| Crystal | Space group | Method | Average Bader volume of Sr [Å³] | Average Bader volume of Hf [Å³] | Average Bader volume of Ge [Å³] | Average Bader volume of O [Å³] |
|---|---|---|---|---|---|---|
| Sr2HfGeO6 | P4/mmm | r²SCAN | 16.0 | 9.3 | 6.4 | 13.0 |